r²SCAN gives Al3B (P-3m1) a cell volume (24 atoms) of 322.6 Å³ and a volume per atom of 13.44 Å³.